crystal, symmetry, theory, unit-cell volume (hexagonal axes) [Å³], number of formula units Z
Pt2Cu3, R-3m, EAM (force field), 196.9, 3